Simulation summary

Crystal; Symmetry; Theory; Volume of the unit cell (14 atoms) [Å³]; Volume per atom [Å³]
LiNaSO₄; I4̄; MACE-MPA-0 (machine-learned potential); 198.3; 14.16